MgGa2GeN4 (I-42m), Al on Ge's site by r2SCAN with HSE06 band edges (remark: further charges may be stable) -> 0–0 transition energy for electron capture starting from charge state 0 2.66 eV, reorganisation energy λ for electron capture by a centre of charge 0 0.56 eV, mean phonon energy Eph for capture of an electron by the 0 charge state 65 meV, lower limit of the Huang-Rhys parameter for electron capture at q = 0 8.6, classical barrier height Eb for radiationless electron capture at defect charge 0 1.96 eV, free-to-bound emission peak (radiative electron capture, initial q = 0) 2.10 eV
PdF4 (Fdd2), interstitial H by r2SCAN with HSE06 band edges -> 0–0 transition energy for electron capture starting from charge state +1 1.52 eV, reorganisation energy λ for electron capture by a centre of charge +1 0.34 eV, free-to-bound emission peak (radiative electron capture, initial q = +1) 1.17 eV, PL band width W(300 K) for electron capture by the +1 state 0.35 eV
ZrOS (P213), Nb on Zr's site by r2SCAN with HSE06 band edges -> ZPL energy for hole capture by the 0 charge state 2.22 eV, lattice reorganization energy λ (h⁺ capture, initial q = 0) 0.48 eV, mean energy of the phonons coupled to hole capture by a centre of charge 0 60 meV, Huang–Rhys factor S (lower bound, hole capture, q = 0) 8.0, classical NMP hole-capture barrier (initial charge state 0) 1.57 eV, PL band maximum ħω_max for radiative capture of a VBM hole in charge state 0 1.74 eV
ordered Ge0.5Si0.5O2 (P3_121, #152), interstitial oxygen (O(i)) by r2SCAN with HSE06 band edges -> ZPL energy for hole capture by the -1 charge state 3.59 eV, lattice reorganization energy λ (h⁺ capture, initial q = -1) 2.40 eV, mean energy of the phonons coupled to hole capture by a centre of charge -1 32 meV, Huang–Rhys factor S (lower bound, hole capture, q = -1) 74.7, classical NMP hole-capture barrier (initial charge state -1) 0.15 eV, PL band maximum ħω_max for radiative capture of a VBM hole in charge state -1 1.19 eV
Aurivillius-phase CaBi2Ta2O9 (Cmc2_1, #36), bismuth vacancy defect (Vac(Bi)) by r2SCAN with HSE06 band edges (remark: further charges may be stable) -> 0–0 transition energy for electron capture starting from charge state +1 2.46 eV, reorganisation energy λ for electron capture by a centre of charge +1 1.54 eV, mean phonon energy Eph for capture of an electron by the +1 charge state 84 meV, classical barrier height Eb for radiationless electron capture at defect charge +1 0.14 eV, free-to-bound emission peak (radiative electron capture, initial q = +1) 0.92 eV, PL band width W(300 K) for electron capture by the +1 state 0.88 eV
BaAl4S7 (Pmn2_1, #31), magnesium at the aluminum position (Mg(Al)), 4b site (0.25, 0.18, 0.42) by r2SCAN with HSE06 band edges (remark: further charges may be stable) -> 0–0 transition energy for electron capture starting from charge state 0 3.37 eV, reorganisation energy λ for electron capture by a centre of charge 0 0.80 eV, mean phonon energy Eph for capture of an electron by the 0 charge state 34 meV, classical barrier height Eb for radiationless electron capture at defect charge 0 2.08 eV, free-to-bound emission peak (radiative electron capture, initial q = 0) 2.57 eV, PL band width W(300 K) for electron capture by the 0 state 0.51 eV
H-type La2Si2O7 (P-1), O vacancy, site 2i at 0.06 0.98 0.15 by DD-RSH-CAM (remark: further charges may be stable) -> 0–0 transition energy for electron capture starting from charge state +2 4.66 eV, reorganisation energy λ for electron capture by a centre of charge +2 2.42 eV, mean phonon energy Eph for capture of an electron by the +2 charge state 51 meV, lower limit of the Huang-Rhys parameter for electron capture at q = +2 47.6, classical barrier height Eb for radiationless electron capture at defect charge +2 0.52 eV, free-to-bound emission peak (radiative electron capture, initial q = +2) 2.24 eV
ZrGeTe4 (Cmc2_1, #36), germanium vacancy defect (Vac(Ge)) by r2SCAN+rVV10 with HSE06 band edges -> ZPL energy for hole capture by the -1 charge state 0.49 eV, lattice reorganization energy λ (h⁺ capture, initial q = -1) 0.34 eV, mean energy of the phonons coupled to hole capture by a centre of charge -1 8 meV, Huang–Rhys factor S (lower bound, hole capture, q = -1) 44.3, classical NMP hole-capture barrier (initial charge state -1) 0.02 eV
CuZn2InSe4 (I-42m), F on Se's site by r2SCAN with HSE06 band edges -> ZPL energy for hole capture by the -1 charge state 1.01 eV
ZnV2O6 (Pbcn, #60), nickel at the zinc position (Ni(Zn)) by r2SCAN with HSE06 band edges -> 0–0 transition energy for electron capture starting from charge state +1 2.47 eV, reorganisation energy λ for electron capture by a centre of charge +1 0.57 eV, mean phonon energy Eph for capture of an electron by the +1 charge state 83 meV, lower limit of the Huang-Rhys parameter for electron capture at q = +1 6.9, classical barrier height Eb for radiationless electron capture at defect charge +1 1.60 eV, free-to-bound emission peak (radiative electron capture, initial q = +1) 1.91 eV
Li4Ca2MgSi2N6 (C2/m, #12), chromium at the magnesium position (Cr(Mg)) by r2SCAN with HSE06 band edges (remark: further charges may be stable) -> 0–0 transition energy for electron capture starting from charge state +1 3.12 eV, reorganisation energy λ for electron capture by a centre of charge +1 1.15 eV, mean phonon energy Eph for capture of an electron by the +1 charge state 55 meV, lower limit of the Huang-Rhys parameter for electron capture at q = +1 20.8, classical barrier height Eb for radiationless electron capture at defect charge +1 0.84 eV, free-to-bound emission peak (radiative electron capture, initial q = +1) 1.97 eV
scheelite-type YVO4, yttrium antisite on the vanadium site (Y(V)) by r2SCAN with HSE06 band edges (remark: further charges may be stable) -> 0–0 transition energy for electron capture starting from charge state -1 2.69 eV, reorganisation energy λ for electron capture by a centre of charge -1 0.97 eV, mean phonon energy Eph for capture of an electron by the -1 charge state 58 meV, lower limit of the Huang-Rhys parameter for electron capture at q = -1 16.7, classical barrier height Eb for radiationless electron capture at defect charge -1 0.76 eV, free-to-bound emission peak (radiative electron capture, initial q = -1) 1.72 eV